First-principles data

Formula & Space group & Theory & Result \\
\hline
monoclinic TcSi$_{22}$O$_{44}$(PO$_{4}$) & No. 5 & r²SCAN & volume of the conventional unit cell 1816 Å³; number of formula units Z 2 \\
HfTiPtS6 & P3m1 & rVV10 & volume of the conventional unit cell 186.1 Å³; number of atoms in the cell 9; volume per atom 20.67 Å³ \\
tetragonal SrMg$_{2}$Bi$_{2}$ & No. 139 & PBEsol+D3 & volume of the conventional unit cell 299.2 Å³; number of atoms in the cell 10 \\
rocksalt NpS & - & r²SCAN & volume of the conventional unit cell (8 atoms) 176.1 Å³ \\
tetragonal ScGeTaO$_{6}$ & No. 102 & r²SCAN & volume of the conventional unit cell 197.5 Å³; number of formula units Z 2 \\
trigonal Mg$_{2}$Zn$_{2}$S$_{3}$Te & No. 156 & HSE06 & volume of the conventional unit cell (8 atoms) 188.8 Å³; volume per atom 23.59 Å³ \\
Nb3Se4 & P63/m & PBEsol & volume of the conventional unit cell (14 atoms) 296.4 Å³ \\
tetragonal Sr$_{2}$SnNbO$_{6}$ & No. 123 & WC & volume of the conventional unit cell (10 atoms) 136.6 Å³ \\
hexagonal SbB$_{2}$N$_{3}$ & No. 187 & rev-vdW-DF2 & volume of the conventional unit cell (Z = 2) 124.8 Å³ \\
orthorhombic Cu$_{3}$In$_{2}$ & No. 64 & PBEsol & volume of the conventional unit cell (Z = 4) 318.9 Å³; volume per atom 15.94 Å³ \\
cubic Yb & No. 225 & rev-vdW-DF2 & volume of the conventional unit cell 133.1 Å³; number of atoms in the cell 4 \\
NaCl-type MgSe & - & MACE-MPA-0 (machine-learned potential) & volume of the conventional unit cell 166.4 Å³; number of formula units Z 4; volume per atom 20.80 Å³ \\
Ru2CoAl3 & P4/mmm & PET-OMat-S (machine-learned potential) & volume of the conventional unit cell 77.86 Å³; number of formula units Z 1 \\
orthorhombic RuB$_{2}$ & No. 59 & r2SCAN+rVV10 & volume of the conventional unit cell 53.52 Å³; number of atoms in the cell 6 \\
triclinic Zn$_{2}$Ni$_{3}$AlO$_{8}$ & No. 2 & r2SCAN+U & volume of the conventional unit cell 136.1 Å³; number of formula units Z 1 \\
hexagonal CsFe$_{2}$O$_{4}$ & No. 182 & r²SCAN & volume of the conventional unit cell 254.1 Å³; number of formula units Z 2 \\
Zr4C2SbTe & P-6m2 & rev-vdW-DF2 & volume of the conventional unit cell 146.3 Å³; number of formula units Z 1; volume per atom 18.29 Å³ \\
tetragonal Ba$_{2}$Ga & No. 139 & vdW-DF3-opt2 & volume of the conventional unit cell (Z = 2) 246.1 Å³; volume per atom 41.01 Å³ \\
rhombohedral Tl$_{2}$Nb$_{3}$Se$_{6}$ & No. 155 & r²SCAN & volume of the conventional unit cell (hexagonal axes) 812.8 Å³; number of atoms in the cell 33 \\
monoclinic Ga$_{3}$P$_{2}$As & No. 9 & PBE & volume of the conventional unit cell 531.5 Å³; number of atoms in the cell 24 \\
hcp Ru & P63/mmc & GFN1-xTB (tight binding) & volume of the conventional unit cell 28.14 Å³; number of atoms in the cell 2; volume per atom 14.07 Å³ \\
monoclinic In$_{4}$P$_{3}$Sb & No. 8 & PBE & volume of the conventional unit cell 465.0 Å³; number of formula units Z 2 \\
trigonal NaCrTe$_{2}$ & No. 164 & r²SCAN & volume of the conventional unit cell (4 atoms) 105.5 Å³; volume per atom 26.38 Å³ \\
tetragonal Zr$_{4}$AuAs & No. 124 & r²SCAN & volume of the conventional unit cell 246.0 Å³; number of atoms in the cell 12 \\
monoclinic NbSiC$_{2}$ & No. 6 & r²SCAN & volume of the conventional unit cell (20 atoms) 240.1 Å³; volume per atom 12.01 Å³ \\
orthorhombic ordered Nb$_{0.5}$Ta$_{0.5}$Mo$_{2}$ & No. 65 & LDA & volume of the conventional unit cell (12 atoms) 189.2 Å³ \\
trigonal Mn$_{2}$SiMoC$_{4}$ & No. 156 & HSE06 & volume of the conventional unit cell 93.30 Å³; number of formula units Z 1 \\
monoclinic Ti$_{2}$Se$_{5}$ & No. 11 & r2SCAN+rVV10 & volume of the conventional unit cell 617.4 Å³; number of atoms in the cell 28 \\
tetragonal ordered In$_{0.5}$Ga$_{0.5}$N & No. 115 & PBE & volume of the conventional unit cell (4 atoms) 55.81 Å³ \\
monoclinic LaBi$_{5}$O$_{9}$ & No. 8 & r2SCAN+rVV10 & volume of the conventional unit cell 495.9 Å³; number of formula units Z 2 \\
AgAl8 & P-3m1 & r²SCAN & volume of the conventional unit cell 144.6 Å³; number of formula units Z 1 \\
YInTeSe & R3m & r2SCAN+rVV10 & volume of the conventional unit cell (hexagonal axes, 12 atoms) 373.1 Å³ \\